DFT results

Task: estimate the PBEsol+DMFT result for the (110) face of Ni$_{4}$Zn (space group I4/m, no. 87) (film 11.7 angstroms in thickness).
Answer: electronic heat capacity coefficient 64.05 mJ/(mol K²)

Q: What does DFT (r2SCAN) give for La$_{2}$Pt$_{4}$Sn$_{3}$Ge (space group P$\bar{4}$m2, no. 115)?
A: The E above hull is 42 meV/atom, the E$_{coh}$ per atom is 5.39 eV per atom, the Fermi-level density of states is 0.53 per eV per atom, the γ$_{bare}$ is 12.5 mJ/(mol K²), the ρ$_{calc}$ is 11.21 g/cc and the spin-orbit-corrected formation energy per atom is -0.939 eV per atom.

Task: estimate the DFT (r2SCAN) result for W$_{63}$B$_{37}$ metallic glass (remark: a learned potential made the glass).
Answer: DOS(E$_{F}$) 0.41 per eV per atom and Sommerfeld constant from the bare density of states 1.15 ×10⁻⁴ k_B/K per atom

Q: What does DFT (r2SCAN) give for MgPd8In2 (space group C2/m)?
A: The E above hull is 46 meV/atom, the E$_{coh}$ per atom is 4.05 eV per atom, the Fermi-level density of states is 0.35 per eV per atom, the γ$_{bare}$ is 9.0 mJ/(mol K²) and the ρ$_{calc}$ is 10.49 g/cc.

Task: estimate the PBEsol+DMFT result for VTaCO (space group P-6m2).
Answer: electronic heat capacity coefficient 9.980 mJ/(mol K²)

Task: estimate the r2SCAN+rVV10 result for Zn$_{2}$SnSe$_{4}$ (space group I$\bar{4}$2m, no. 121).
Answer: phonon entropy at 50 K 38.5 J/(mol K), phonon entropy at 100 K 101.5 J/(mol K), phonon entropy at 200 K 198.8 J/(mol K), phonon entropy at 298 K 263.9 J/(mol K), phonon entropy at 600 K 382.2 J/(mol K) and phonon entropy at 1000 K 471.1 J/(mol K)

Task: estimate the DFT (r2SCAN) result for Ca$_{3}$MgPd$_{4}$ (space group P4/mmm, no. 123).
Answer: E above hull 40 meV/atom, E$_{coh}$ per atom 3.69 eV per atom, Fermi-level density of states 0.39 per eV per atom, γ$_{bare}$ 7.28 mJ/(mol K²) and ρ$_{calc}$ 5.91 g/cc

Task: estimate the DFT (r2SCAN) result for LaPdCuSn$_{2}$ (space group P2$_{1}$/m, no. 11).
Answer: E above hull 0.0 meV/atom, E$_{coh}$ per atom 4.38 eV per atom, Fermi-level density of states 0.43 per eV per atom, γ$_{bare}$ 5.05 mJ/(mol K²), ρ$_{calc}$ 8.20 g/cc and spin-orbit-corrected formation energy per atom -0.688 eV per atom

Task: estimate the DFT (r2SCAN) result for Ti$_{2}$O(PO$_{4}$)$_{2}$ (space group P$\bar{1}$, no. 2).
Answer: molar heat capacity at constant volume at 50 K 30 J/(mol K), molar heat capacity at constant volume at 100 K 81 J/(mol K), molar heat capacity at constant volume at 200 K 160 J/(mol K), molar heat capacity at constant volume at 298 K 209 J/(mol K), molar heat capacity at constant volume at 600 K 280 J/(mol K) and molar heat capacity at constant volume at 1000 K 306 J/(mol K)

Task: estimate the DFT (r2SCAN) result for VIr5 (space group Cmmm).
Answer: E above hull 15 meV/atom, E$_{coh}$ per atom 7.07 eV per atom, Fermi-level density of states 0.57 per eV per atom, γ$_{bare}$ 8.10 mJ/(mol K²), ρ$_{calc}$ 20.07 g/cc and spin-orbit-corrected formation energy per atom -0.355 eV per atom

Task: estimate the DFT (r2SCAN) result for Sc$_{2}$Mg$_{3}$Al$_{3}$ (space group P$\bar{6}$m2, no. 187).
Answer: E above hull 105 meV/atom, E$_{coh}$ per atom 3.21 eV per atom, Fermi-level density of states 0.57 per eV per atom, γ$_{bare}$ 10.72 mJ/(mol K²) and ρ$_{calc}$ 2.60 g/cc

Q: What does DFT (r2SCAN) give for Sr$_{3}$SF$_{3}$ (space group R$\bar{3}$, no. 148)?
A: The phonon entropy at 50 K is 18.2 J/(mol K), the phonon entropy at 100 K is 67.9 J/(mol K), the phonon entropy at 200 K is 157.5 J/(mol K), the phonon entropy at 298 K is 220.5 J/(mol K), the phonon entropy at 600 K is 338.1 J/(mol K) and the phonon entropy at 1000 K is 426.3 J/(mol K).

Task: estimate the DFT (r2SCAN) result for Eu2ZnN2 (space group I4/mmm).
Answer: E above hull 0.0 meV/atom, E$_{coh}$ per atom 4.00 eV per atom, Fermi-level density of states 0.83 per eV per atom, γ$_{bare}$ 9.80 mJ/(mol K²) and ρ$_{calc}$ 7.85 g/cc

Task: estimate the PBEsol+DMFT result for Ti$_{2}$CoPd (space group P4/mmm, no. 123).
Answer: electronic heat capacity coefficient 17.564 mJ/(mol K²)

Task: estimate the PBEsol+DMFT result for SrMnP (space group P4/nmm, no. 129) (1.5 GPa).
Answer: electronic heat capacity coefficient 30.03 mJ/(mol K²)

Q: What does DFT (r2SCAN) give for Sr3CaZn8 (space group R3m)?
A: The E above hull is 78 meV/atom, the E$_{coh}$ per atom is 1.79 eV per atom, the Fermi-level density of states is 0.60 per eV per atom, the γ$_{bare}$ is 16.9 mJ/(mol K²) and the ρ$_{calc}$ is 5.28 g/cc.

Q: What does PET-OMAD-S (machine-learned potential) give for Al₂GaInSb₄ (space group Amm2)?
A: The min. optical phonon freq. at Γ (imag. as negative) is 37.00 1/cm, the average linear CTE at room temperature is 7.455 ppm/K, the Grüneisen γ(300 K) is 0.836, the C$_{p}$ at room temperature is 188.40 J/(mol K) and the S at 298.15 K is 297.28 J/(mol K).

Q: What does r2SCAN+U, harmonic, at constant volume give for KCuO2 (space group Pmmm)?
A: The C$_{V}$ at 298 K (harmonic, r²SCAN+U) is 79.2 J/(mol K).

Task: estimate the DFT (r2SCAN) result for CoMn$_{2}$S$_{4}$ (space group Fd$\bar{3}$m, no. 227).
Answer: E above hull 4 meV/atom, E$_{coh}$ per atom 4.12 eV per atom, Fermi-level density of states 0.34 per eV per atom, γ$_{bare}$ 5.60 mJ/(mol K²) and ρ$_{calc}$ 4.06 g/cc

Task: estimate the PBEsol+DMFT result for Ta$_{2}$V$_{2}$Si$_{4}$Sb$_{3}$P (space group I4mm, no. 107).
Answer: electronic heat capacity coefficient 9.32 mJ/(mol K²)

Q: What does DFT (r2SCAN) give for SrPdGa2Si (space group Imm2)?
A: The E above hull is 18 meV/atom, the E$_{coh}$ per atom is 3.85 eV per atom, the Fermi-level density of states is 0.29 per eV per atom, the γ$_{bare}$ is 3.40 mJ/(mol K²) and the ρ$_{calc}$ is 6.20 g/cc.

Task: estimate the DFT (r2SCAN) result for ScAl3N4 (space group Cm).
Answer: phonon entropy at 50 K 1.6 J/(mol K), phonon entropy at 100 K 12.8 J/(mol K), phonon entropy at 200 K 51.2 J/(mol K), phonon entropy at 298 K 93.6 J/(mol K), phonon entropy at 600 K 202.4 J/(mol K) and phonon entropy at 1000 K 296.8 J/(mol K)

Q: What does DFT (r2SCAN) give for CaRu2Sn2B (space group P4/mmm)?
A: The E above hull is 42 meV/atom, the E$_{coh}$ per atom is 4.94 eV per atom, the Fermi-level density of states is 0.32 per eV per atom, the γ$_{bare}$ is 4.56 mJ/(mol K²), the ρ$_{calc}$ is 7.38 g/cc and the spin-orbit-corrected formation energy per atom is -0.373 eV per atom.

Q: What does PBEsol+DMFT give for TaTi4C5 (space group I4/m)?
A: The electronic heat capacity coefficient is 5.35 mJ/(mol K²).